Crystal  Symmetry  Method  Result
monoclinic InO6PuSr2  P21/c  r2SCAN+U  Pu atomic magnetic moment μ(Pu) 2.77 μB
Co4Ni2Pd3  C2/m  r2SCAN meta-GGA  Ni atomic magnetic moment μ(Ni) 0.82 μB
KNaNpCl6  P-31c  r2SCAN+rVV10  Np atomic magnetic moment μ(Np) 2.86 μB
cubic Al2Gd  Fd-3m  r2SCAN meta-GGA  Gd atomic magnetic moment μ(Gd) 7.34 μB; Al atomic magnetic moment μ(Al) -0.04 μB
rhombohedral CeEuP2  R-3m  r2SCAN+rVV10  Ce atomic magnetic moment μ(Ce) 0.32 μB; Eu atomic magnetic moment μ(Eu) 6.60 μB; P atomic magnetic moment μ(P) -0.07 μB
A-site-ordered perovskite Cu3NaO12V4  -  r2SCAN meta-GGA  Cu atomic magnetic moment μ(Cu) 0.47 μB; V atomic magnetic moment μ(V) -0.50 μB; O atomic magnetic moment μ(O) 0.09 μB
orthorhombic B4EuRu  Pbam  r2SCAN meta-GGA  Eu atomic magnetic moment μ(Eu) 6.38 μB; Ru atomic magnetic moment μ(Ru) -0.20 μB
EuLu2S3  P-3m1  r2SCAN meta-GGA  Eu atomic magnetic moment μ(Eu) 6.79 μB
rhombohedral F6NiPt  R-3  r2SCAN+U  Ni atomic magnetic moment μ(Ni) 1.74 μB
monoclinic Al2AmCl8  P2/c  r2SCAN+rVV10  Am atomic magnetic moment μ(Am) 6.63 μB
cubic Ni5RhSe8  F-43m  r2SCAN meta-GGA  Rh atomic magnetic moment μ(Rh) -0.20 μB
tetragonal CCrY2Zn  P4/mmm  r2SCAN meta-GGA  Y atomic magnetic moment μ(Y) -0.04 μB; Cr atomic magnetic moment μ(Cr) 2.31 μB; Zn atomic magnetic moment μ(Zn) -0.15 μB; C atomic magnetic moment μ(C) -0.24 μB
Ti2CrCoRh2Al2  P-4m2  r2SCAN meta-GGA  Ti atomic magnetic moment μ(Ti) -0.10 μB; Cr atomic magnetic moment μ(Cr) 2.60 μB; Co atomic magnetic moment μ(Co) -1.51 μB
orthorhombic Fe11MoY  Imm2  r2SCAN meta-GGA  Y atomic magnetic moment μ(Y) -0.34 μB; Mo atomic magnetic moment μ(Mo) -0.88 μB
monoclinic lithium titanium pyrophosphate  P21  r2SCAN+U  Ti atomic magnetic moment μ(Ti) 0.71 μB
triclinic C2H12F6N2O6P2U2  P-1  r2SCAN+rVV10  U atomic magnetic moment μ(U) 1.65 μB
hexagonal AlEu3Na3P4  P63mc  r2SCAN meta-GGA  Eu atomic magnetic moment μ(Eu) 6.84 μB